Computed values

1. potassium gallium disulfide (I-42d, no. 122): PET-OMAD-S (machine-learned potential) unit cell volume (16 atoms) 396.4 Å³